DFT results

Task: estimate the r2SCAN result for intermetallic Zr2CuAuGa2 [P3m1].
Answer: avg. Im ε_inter for λ from 800 to 2500 nm 24

Task: estimate the r2SCAN result for intermetallic Sc4Ni2Ru [R-3m].
Answer: avg. Im ε_inter for λ from 800 to 2500 nm 35

Task: estimate the r2SCAN result for Ta2V3Mn [P63/mmc].
Answer: avg. Im ε_inter for λ from 800 to 2500 nm 43

Q: What does r2SCAN give for intermetallic ScTiNi4Ga2 [P-6m2]?
A: The avg. Im ε_inter for λ from 800 to 2500 nm is 26.